{"formula": "NiPSe", "sg": "Pmn21", "xc": "HSE06 hybrid DFT", "theoretical E_gap [eV]": 0.00}
{"formula": "corundum-type In2O3", "sg": "R-3c", "measured": "optical gap = 3.7 eV (corundum (α))", "xc": "r2SCAN meta-GGA", "theoretical E_gap [eV]": 1.80}
{"formula": "Mg32Si15As", "sg": "Im-3m", "xc": "r2SCANh", "theoretical E_gap [eV]": 0.00}
{"formula": "TiSnO₄", "sg": "I4̄m2", "xc": "HSE06 hybrid DFT", "theoretical E_gap [eV]": 3.96}
{"formula": "C8H18Cd2Cl4N2O6", "sg": "P21/c", "xc": "HSE06 hybrid DFT", "theoretical E_gap [eV]": 5.75}
{"formula": "rhombohedral perovskite BiAlO₃", "case": "uniaxially strained by +1.2% along [112̄0]", "xc": "DSH", "theoretical E_gap [eV]": 4.83}
{"formula": "θ-MnN", "sg": "I4/mmm", "case": "+2.4% biaxial strain in the (001) plane", "xc": "DFT (PBEsol)", "theoretical E_gap [eV]": 0.00}
{"formula": "Ra₃Si₆O₉N₄", "sg": "P3", "xc": "HSE06 hybrid DFT", "theoretical E_gap [eV]": 5.66}
{"formula": "Pb₄Zr₃TiO₁₂ (PZT 75/25)", "sg": "I4mm", "xc": "GW (G0W0@r2SCAN)", "theoretical E_gap [eV]": 3.78}
{"formula": "YCo₃NiSn", "sg": "P2/m", "xc": "HSE06 hybrid DFT", "theoretical E_gap [eV]": 0.00}
{"formula": "Ac2Lu2Te5S", "sg": "Cm", "case": "-2.4% biaxial strain in the (010) plane, other dimensions held", "xc": "r2SCAN+D3(BJ)-ATM+SOC", "remark": "doubtful: the gap is so narrow that the bands may be crossed or inverted", "theoretical E_gap [eV]": 0.09}
{"formula": "Ag₈SF₆", "sg": "R3̄", "case": "+1.5% (101̄0) biaxial strain", "xc": "HSE06 hybrid DFT", "theoretical E_gap [eV]": 1.11}
{"formula": "Al₄NP₃", "sg": "R3m", "case": "(112̄0) face, slab thickness = 9.2 Å", "xc": "HSE06 hybrid DFT", "theoretical E_gap [eV]": 1.79}
{"formula": "Sr₈Ge₃N₄", "sg": "Cc", "xc": "HSE06 hybrid DFT", "theoretical E_gap [eV]": 0.82}
{"formula": "C₄H₆O₂", "sg": "P2₁/c", "case": "under an applied pressure of 3 GPa", "xc": "GW (G0W0@PBE)", "theoretical E_gap [eV]": 8.18}
{"formula": "AgCrZrSe₄", "sg": "Imma", "xc": "HSE06 hybrid DFT", "theoretical E_gap [eV]": 0.97}
{"formula": "CaSr₃S₄", "sg": "P4/mmm", "case": "-1.5% (100) biaxial strain", "xc": "HSE06 hybrid DFT", "theoretical E_gap [eV]": 3.33}
{"formula": "Cs₂Te₃", "sg": "Cmc2₁", "xc": "r2SCAN meta-GGA", "theoretical E_gap [eV]": 0.80}
{"formula": "YSc₂ZnN", "sg": "P4/mmm", "xc": "HSE06 hybrid DFT", "theoretical E_gap [eV]": 0.00}
{"formula": "RbKNiBr₄", "sg": "P2₁/m", "xc": "HSE06 hybrid DFT", "theoretical E_gap [eV]": 3.43}
{"formula": "LaY₂Ag₃F₁₂", "sg": "P3", "xc": "r2SCAN meta-GGA", "theoretical E_gap [eV]": 3.28}
{"formula": "HfTaB₄", "sg": "P6/mmm", "case": "(112̄0) face, slab thickness = 7.8 Å", "xc": "HSE12s+SOC", "theoretical E_gap [eV]": 0.00}
{"formula": "MgNiRuSi", "sg": "F4̄3m", "xc": "r2SCAN meta-GGA", "theoretical E_gap [eV]": 0.00}
{"formula": "FrAgCu₂TeSe", "sg": "Cm", "case": "1:1 superlattice", "xc": "HSE06 hybrid DFT", "theoretical E_gap [eV]": 2.35}
{"formula": "Rb₂Na₃Br₅", "sg": "C2/m", "xc": "DFT (PBEsol)", "theoretical E_gap [eV]": 3.88}
{"formula": "Rb2NaGaAs2", "sg": "Ibam", "xc": "HSE06 hybrid DFT", "theoretical E_gap [eV]": 1.60}
{"formula": "C9H9Br3N2O3", "sg": "P-1", "xc": "r2SCAN+rVV10", "theoretical E_gap [eV]": 3.50}
{"formula": "Cd5SeS4", "sg": "R3m", "xc": "G0W0 with spin-orbit coupling", "theoretical E_gap [eV]": 1.89}
{"formula": "KTl₃In₄Te₈", "sg": "P422", "xc": "r2SCAN+rVV10", "theoretical E_gap [eV]": 1.21}
{"formula": "Rb₂SiAs₂", "sg": "Ibam", "xc": "HSE06 hybrid DFT", "theoretical E_gap [eV]": 1.71}
{"formula": "FrNaHgTe2", "sg": "Cmme", "xc": "r2SCAN+rVV10", "theoretical E_gap [eV]": 2.00}
{"formula": "2H-SnS2", "sg": "P-3m1", "case": "+4.5% shear strain between [11-20] and [1-100]", "measured": "unstrained SnS2 (CdI2 type, berndtite, P-3m1): band gap = 2.2 eV", "xc": "PBE0", "theoretical E_gap [eV]": 2.66}